DFT results

With r2SCAN, we obtain for Hf3ON3 [I-43m] a shear modulus G of 110 GPa and a Young's modulus E of 267 GPa. With r2SCAN+rVV10, we obtain for Cu3WTe4 [P-43m] an imaginary dielectric function ε2 (interband only) at 0.5 eV of 14, an imaginary dielectric function ε2 (interband only) at 0.75 eV of 5.5, an imaginary dielectric function ε2 (interband only) at 1 eV of 1.8, an imaginary dielectric function ε2 (interband only) at 1.25 eV of 0.02, an imaginary dielectric function ε2 (interband only) at 1.5 eV of 0.33 and an imaginary dielectric function ε2 (interband only) at 2 eV of 14. With r2SCAN with HSE06 band edges, we obtain for the point defect V(K) in KScO2 [R-3m] (remark: further charges may be stable) a full width at half maximum of the emission band at 300 K for electron capture at charge 0 of 0.65 eV. With r2SCAN, we obtain for CaPdCd [Pnma] a volume-normalised absorption cross-section of a small spherical particle in water over 400–700 nm of 28 μm²/μm³ and a volume-normalised absorption cross-section of a small spherical particle in water over 700–1350 nm of 5.6 μm²/μm³. With r2SCAN+rVV10, we obtain for molybdenum disilicide (001) on a niobium arsenide (001) substrate a shortest film–substrate distance of 2.40 angstrom. With HSE06, we obtain for LaAg(SeO4)2 [P-1] a theoretical E_gap of 4.28 eV. With r2SCAN, we obtain for the (10-10) surface of ScPtNiGa [P63mc] (14.4 Å film) a DOS within ~0.2 eV of EF of 0.583 states/eV per atom. Calculations on GdFeO3 [P6_3cm] with r2SCAN+U, with HSE06's ε∞ yield a total (electronic + ionic) dielectric constant of 15.4. With r2SCAN, we obtain for Y2RuGaC [P4/mmm] a shear modulus G of 59.5 GPa, a Young's modulus E of 153 GPa, a ν of 0.28, a crystallographic density Dx of 6.32 g/cm^3, a bulk modulus (K) of 111 GPa and a universal anisotropy of 1.5. With MACE-MPA-0+D3(BJ) (machine-learned potential), we obtain for In3GaSe4 [R3m] (+1.6% uniaxial strain along [11-20]) a lowest zone-centre optic mode frequency (negative when imaginary) of 17.28 cm^-1. With a learned potential, we obtain for amorphous Si12Sb11Te77 a dens. of 5.337 g/cm^3, a number density of atoms of 27.946 atoms/nm³ and a ⟨r⟩ of 2.647. Calculations on LiZnAsO4 [I-4] with HSE06 yield a lowest zone-centre optic mode frequency (negative when imaginary) of 170.2 cm^-1. Calculations on Zr2RhAl3 [P63/mmc] with r2SCAN yield an electric field gradient Vzz at Al of -1.51 ×10²¹ V/m², a η of the EFG at Al of 0.29, a magnitude of the Al quadrupole coupling constant of 5.35 MHz and a frequency of the uppermost Al NQR line of 1.58 MHz. With r2SCAN, we obtain for Nb6Cr [C2/m] a DOS within ~0.2 eV of EF of 1.210 states/eV per atom. With r2SCAN+rVV10, we obtain for a (100)-oriented TlHfSe2Cl surface [P2_1/m] (d_slab = 8.2 Å) a surface ionization energy of 5.66 eV. Calculations on Ba2NiSi3 [Pmm2] with HSE06 yield a Debye temperature from elastic constants of 328.1 K. With r2SCAN+rVV10, we obtain for fcc Rb a ΔEf of 0.00 eV atom⁻¹. Calculations on n-type conduction in CaSiF6 [Fm-3m] with r2SCAN + spin-orbit coupling yield a 900 K Seebeck coefficient when doped to 1e+18 carriers per cubic centimeter of -578 uV/K, a 900 K Seebeck coefficient when doped to 1e+19 carriers per cubic centimeter of -380 uV/K and a 900 K Seebeck coefficient when doped to 1e+20 carriers per cubic centimeter of -192 uV/K. Calculations on LiAlSe2 [Pna21] (at 600 K) with r2SCAN yield a κL of 4.1 W/m·K, a monoisotopic lattice thermal conductivity of 4.2 W/m·K, a κph with boundary scattering for 100 nm grains of 2.4 W/m·K, a thermal diffusivity due to phonons of 2.4 mm²/s, a volumetric specific heat at constant volume of 1.72 MJ/(m³ K) and an anharmonic phonon linewidth as a percentage of phonon frequency (weighted by heat capacity) of 4.4. Calculations on MgRu3Sb3 [P2_1/c] with r2SCAN+rVV10 yield an average volume per atom of 18.8 Å³ per atom. With r2SCAN+U, we obtain for Rb2UBr5 [Pnma] a valence band edge splitting ΔEv between spin channels of 2.16 eV and a fully spin-polarised energy range at the bottom of the conduction band of 0.60 eV. Calculations on chalcopyrite BeGeP2 with AFQMC on cohesion (against r2SCAN) yield a change in cohesive energy on going from DFT to auxiliary-field QMC of 0.06 eV atom⁻¹. Calculations on Ca2Rh3P [R-3m] with r2SCAN yield a crystallographic density Dx of 6.96 g/cm^3, a decomposition energy ΔEd (compound minus competing phases) of 14 meV per atom, a cohesive energy of 4.76 eV atom⁻¹ and a density of states at the Fermi energy of 0.48 per eV per atom. With r2SCAN+rVV10 and r2SCAN, we obtain for Sr2Ca2BiSbO [I4mm] an αe of 0.843, a conduction-band polaron binding energy of 22 meV, an electron-polaron mass m_pol of 0.25 m_0, a Fröhlich polaron coupling constant for holes of 1.09, a polaronic binding energy of a hole of 29 meV and an effective mass of the hole polaron of 0.46 m_0.